Sc$_4$Cu$_3$Ag (Im-3m) by DFT-PBEsol → formation energy -0.25 eV per atom
SrCaFeSnO$_6$ (F-43m) by r2SCAN+U → formation energy -2.29 eV per atom
Ti$_5$In$_{11}$ (P4mm) by DFT (LDA) (remark: doubtful: it includes the strain energy of another functional's geometry) → formation energy -0.16 eV per atom
Cu$_5$NiGa$_2$S$_8$ (I-4m2) by DFT-r2SCAN → formation energy -0.52 eV per atom
Ti$_3$HfIn$_2$ (P4/mmm) by r2SCAN+SOC → formation energy -0.18 eV per atom
LaCo$_2$Si$_4$ (Pnma) by DFT-r2SCAN → formation energy -0.54 eV per atom
PtAg$_2$ (Cmcm) by r2SCAN+rVV10 → formation energy 0.00 eV per atom
InVI$_3$ (R3c) by r2SCAN+U+rVV10 → formation energy -0.56 eV per atom
Al$_5$P$_3$Sb$_2$ (R3m) by DFT-r2SCAN → formation energy -0.47 eV per atom
BaPd2S4 (P21/m) by DFT-r2SCAN → formation energy -1.02 eV per atom
NiGeF$_4$ (Pmn2$_1$) by DFT-PBEsol → formation energy -1.72 eV per atom
Ti$_6$PtAl (Pm-3) by PET-MAD-S 1.6 (machine-learned potential) → formation energy -0.46 eV per atom
Ga2SnTe (I-42d) by r2SCAN+SOC → formation energy -0.18 eV per atom
ZrTiSe4 (C2/m) by r2SCAN+rVV10 → formation energy -1.42 eV per atom
Ca2GaSbN4 (P21) by DFT-r2SCAN → formation energy -0.64 eV per atom
La$_6$ZnSb$_2$ (P-62m) by r2SCAN+rVV10 → formation energy -0.78 eV per atom
Rb$_4$KNp$_3$O$_{12}$ (I4/mmm) by r2SCAN+U → formation energy -2.64 eV per atom
CoVO$_4$ (P4$_3$) by r2SCAN+U → formation energy -1.78 eV per atom
SrAuSn$_2$ (Cmcm) by DFT-r2SCAN → formation energy -0.60 eV per atom
YAuGa$_4$ (Cmcm) by DFT-r2SCAN → formation energy -0.43 eV per atom
BiSb$_3$S$_3$ (R-3m) by rVV10 → formation energy -0.29 eV per atom
TlHg2PuBr8 (P-1) by r2SCAN+rVV10 → formation energy -1.02 eV per atom
CrGeSbO6 (P42nm) by r2SCAN+U → formation energy -1.97 eV per atom
CaMnO$_2$ (P2$_1$/m) by r2SCAN+U → formation energy -2.61 eV per atom